[DFT (r2SCAN)] La3Rh7Au2 [R-3m]: modulus of elasticity in shear = 46.9 GPa, tensile modulus = 128 GPa, Poisson's ratio (μ) = 0.36, mass per unit volume = 11.3 g cm⁻³, bulk modulus = 152 GPa, elastic anisotropy index Aᵁ = 0.91